Simulation summary

Q: What does r2SCAN give for the calcium ruthenium rhodium germanide Ca2RuRhGe2 in P-4m2?
A: The volume-specific absorption cross-section σ_abs/V of a small sphere in H₂O (400–700 nm) is 18 μm²/μm³ and the volume-specific absorption cross-section σ_abs/V of a small sphere in H₂O (700–1350 nm) is 4.9 μm²/μm³.

Task: estimate the r2SCAN result for intermetallic Zr4CoAu in P4/mcc.
Answer: volume-specific absorption cross-section σ_abs/V of a small sphere in H₂O (400–700 nm) 16 μm²/μm³ and volume-specific absorption cross-section σ_abs/V of a small sphere in H₂O (700–1350 nm) 4.0 μm²/μm³

Q: What does r2SCAN give for Ag5Zn4Sn in P4/mmm?
A: The volume-specific absorption cross-section σ_abs/V of a small sphere in H₂O (400–700 nm) is 14 μm²/μm³ and the volume-specific absorption cross-section σ_abs/V of a small sphere in H₂O (700–1350 nm) is 1.6 μm²/μm³.

Task: estimate the r2SCAN result for ordered Hg0.2Cd0.8O in C2/m.
Answer: volume-specific absorption cross-section σ_abs/V of a small sphere in H₂O (400–700 nm) 8.1 μm²/μm³ and volume-specific absorption cross-section σ_abs/V of a small sphere in H₂O (700–1350 nm) 1.0 μm²/μm³